At the PBEsol level, Ca$_{3}$Fe$_{2}$O$_{5}$ (calcium iron oxide) (space group Immm, orthorhombic) (remark: doubtful: two programs disagree under PBEsol) shows a maximum site-projected spin moment of 2.107 μB.
According to r²SCAN+rVV10 shifted to the HSE06 gap, nickel phosphorus triselenide (space group C2/m, monoclinic) has an index of refraction at 589 nm for light polarized perpendicular to the ab-plane of 2.74, a refractive index at 589 nm for light polarized along b of 3.67 and a refractive index along the a axis at 589 nm of 3.78.
At the rVV10 level, Bi4Sb2S3 (space group P-3m1) (+2.25% biaxial strain in the (0001) plane) shows a lowest zone-centre optic mode frequency (negative when imaginary) of -74.20 1/cm.
At the PBEsol level, CsMgSb (cesium magnesium antimonide) (space group P4/nmm, tetragonal) shows a lowest zone-centre optic mode frequency (negative when imaginary) of 52.19 1/cm.
At the r2SCAN level, MgAgP (magnesium silver phosphide) (space group F$\bar{4}$3m, cubic) shows a modulus of elasticity in shear of 35 GPa and a Young's modulus E of 90 GPa.
At the r2SCAN level, CaAuSi$_{2}$ (calcium gold silicide) (space group P2$_{1}$/m, monoclinic) shows a volume-normalised absorption cross-section of a small spherical particle in water over 400–700 nm of 11 μm²/μm³ and a volume-normalised absorption cross-section of a small spherical particle in water over 700–1350 nm of 5.0 μm²/μm³.
According to r²SCAN+D3(BJ), tetraarsenic triselenide (space group Pnma, orthorhombic) (remark: without LO-TO splitting) has a highest Γ-point phonon frequency of 279 1/cm.
At the r²SCAN+rVV10 level, La$_{6}$RhP$_{2}$S$_{3}$ (space group C2/m, monoclinic) (remark: metallic, and in good metals electrons carry most of the heat) shows a B/G of 1.90, a longitudinal sound velocity of 4.85 km s⁻¹, a sound velocity v$_{T}$ (shear mode) of 2.70 km s⁻¹, an average sound speed v$_{avg}$ of 3.01 km s⁻¹, a Debye temperature of 301 K and a lower limit of lattice thermal conductivity of 0.64 W m⁻¹ K⁻¹.
According to r2SCAN, Gd$_{2}$UO$_{6}$ (gadolinium uranium oxide) (space group Immm, orthorhombic) has a volume of 12.9 Å3/atom.
According to r2SCAN, Sc2ZrO5 (space group Cmcm) has a lattice thermal conductivity along the a axis at 300 K from the Boltzmann transport equation with r2SCAN of 13.66 W m⁻¹ K⁻¹, a component of the lattice thermal conductivity tensor along b at 300 K (DFT-r2SCAN, BTE) of 10.30 W m⁻¹ K⁻¹, a κ$_{L}$,c(300 K) from DFT (r2SCAN) + phonon BTE of 14.49 W m⁻¹ K⁻¹, a thermal-conductivity-weighted median phonon mean free path at 300 K from r2SCAN BTE calculations of 63.1 nm, a r2SCAN-BTE orientationally averaged lattice thermal conductivity at 300 K in the isotopically pure limit of 12.89 W m⁻¹ K⁻¹ and a relative weight of four-phonon processes in the scattering of heat-conducting phonons at 300 K (r2SCAN Boltzmann transport) of 6.5 %.
According to r²SCAN+U, YCrNpO$_{6}$ (yttrium chromium neptunium oxide) (space group P$\bar{3}$1c, trigonal) has an energy above the convex hull of 35 meV/atom and a density of 6.70 g/cm³.
At the r²SCAN+rVV10 with HSE06 band edges level, monoclinic ScAl$_{3}$N$_{4}$(010) [wurtzite (11-20)]/orthorhombic CsS(011) shows an E$_{v}$(ScAl$_{3}$N$_{4}$) - E$_{v}$(CsS) of -1.33 eV and an E$_{c}$(ScAl$_{3}$N$_{4}$) - E$_{c}$(CsS) of 1.01 eV.
According to r²SCAN+U, the (01$\bar{1}$) CaFe$_{2}$(P$_{2}$O$_{7}$)$_{2}$ surface (space group P$\bar{1}$, triclinic) (top layer O, then O and O, from the bulk band edges) has a surface ionization potential of 7.84 eV.
According to r2SCAN, the (017) surface of Sr3Cu4Ge4 (space group Immm) has a surface energy σ of 0.82 J/m².
According to r2SCAN, URu6P4 (space group P-6m2) has a mean Bader effective charge Q$_{B}$ of U of 1.68 e, a mean Bader effective charge Q$_{B}$ of Ru of -0.04 e and a mean Bader effective charge Q$_{B}$ of P of -0.37 e.
According to MACE-MPA-0 (machine-learned potential), TaWMo$_{2}$Si$_{2}$Ge$_{6}$ (space group Imm2, orthorhombic) has a G$_{H}$ of 125.9 GPa, a Young's modulus E in the Hill approximation of 302.4 GPa, a Poisson's ratio (Hill) of 0.201, a polycrystalline longitudinal sound velocity of 5.934 km s⁻¹, a polycrystalline transverse sound velocity of 3.631 km s⁻¹ and a θ$_{D}$ from elastic constants of 481.9 K.
According to PBEsol, LaMg intermetallic (space group Imma, orthorhombic) has a heat of formation of -0.07 eV atom⁻¹. Experiment gives LaMg (ζ) a formation enthalpy of -18 kJ/mol, or -0.0933 eV/atom.
At the r²SCAN with HSE06 band edges level, an interstitial Cu atom in rutile zinc difluoride shows an emission linewidth at 300 K for electron capture by the +2 charge state of 0.81 eV.
According to r2SCAN, Ca$_{3}$Zn$_{3}$Al intermetallic (space group C2/m, monoclinic) has an ε$_{2}$ at 0.5 eV excluding the intraband (Drude) term of 90, an ε$_{2}$ at 0.75 eV excluding the intraband (Drude) term of 58, an ε$_{2}$ at 1 eV excluding the intraband (Drude) term of 33, an ε$_{2}$ at 1.25 eV excluding the intraband (Drude) term of 25, an ε$_{2}$ at 1.5 eV excluding the intraband (Drude) term of 20 and an ε$_{2}$ at 2 eV excluding the intraband (Drude) term of 11.
According to r²SCAN+rVV10, ordered ScI$_{1.5}$Cl$_{0.5}$ (space group C2/m, monoclinic) has an energy above the convex hull of 26 meV/atom, a crystal binding energy relative to isolated atoms of 3.88 eV atom⁻¹, a density of 4.47 g/cm³ and a formation energy per atom including spin-orbit coupling of -1.516 eV atom⁻¹.
At the r²SCAN+rVV10 level, rock-salt LiF(100)/rhombohedral Ba$_{2}$NF(10$\bar{1}$4) shows a work of separation (WoS) of 0.466 J/m², a shortest nearest-neighbour distance across the interface of 2.17 angstrom and an interface dipole Δ of 0.798 eV.
At the PBEsol level, MgGa$_{2}$SnN$_{4}$ (magnesium gallium tin nitride) (space group Pmm2, orthorhombic) shows a θ$_{D}$ from elastic constants of 524.5 K.
According to r²SCAN+rVV10, Cs$_{2}$Cd$_{3}$Te$_{4}$ (cesium cadmium telluride) (space group Ibam, orthorhombic) has a computed electronic band gap of 2.17 eV. Experiment gives Cs2Cd3Te4 (Ibam) a band gap of 2.45 eV (single crystal, direct, undoped).
According to r2SCAN, La2RuZn2 (space group C2/m) has an ε$_{2}$ at 0.5 eV excluding the intraband (Drude) term of 74, an ε$_{2}$ at 0.75 eV excluding the intraband (Drude) term of 48, an ε$_{2}$ at 1 eV excluding the intraband (Drude) term of 38, an ε$_{2}$ at 1.25 eV excluding the intraband (Drude) term of 35, an ε$_{2}$ at 1.5 eV excluding the intraband (Drude) term of 29 and an ε$_{2}$ at 2 eV excluding the intraband (Drude) term of 23.